{"compound": "Si3C2Sn", "space_group": "P3m1", "method": "r²SCAN", "unit cell volume [Å³]": 94.74, "number of formula units Z": 1}
{"compound": "Zn3SSeTe", "space_group": "Imm2", "method": "PBEsol", "unit cell volume (Z = 2) [Å³]": 275.9, "volume per atom [Å³]": 22.99}
{"compound": "CH3N3O2S", "space_group": "P-1", "method": "PET-OMAD-S+D3(BJ) (machine-learned potential)", "volume of the unit cell [Å³]": 219.6, "number of formula units Z": 2, "volume per atom [Å³]": 10.98}
{"compound": "Ga4P2AsSb", "space_group": "P3m1", "method": "GFN1-xTB (tight binding)", "unit-cell volume [Å³]": 194.7, "number of atoms in the cell": 8}
{"compound": "AcP2", "space_group": "Cc", "method": "r2SCAN+rVV10", "unit cell volume (Z = 16) [Å³]": 1210}
{"compound": "InS", "space_group": "Fm-3m", "method": "PBE", "volume of the unit cell [Å³]": 184.4, "number of atoms in the cell": 8}
{"compound": "W2GaSi3", "space_group": "P4mm", "method": "PET-OMat-S (machine-learned potential)", "volume of the unit cell [Å³]": 84.79, "number of formula units Z": 1}
{"compound": "ZnY2GeN4", "space_group": "I-42m", "method": "r²SCAN", "cell volume V [Å³]": 236.1, "number of formula units Z": 2}